First-principles data

Task: estimate the HSE06+D3 result for beryllium antimonide (Ia-3) (no spin).
Answer: energy of formation 0.3 eV/atom